We ran DFT-PBEsol on GaAl3Hf8S2 (space group P1) (remark: doubtful: it relaxed to a cell whose proportions differ from the given one's by over 8%) and found that its unit cell volume is 262.2 Å³ and its number of formula units Z is 1.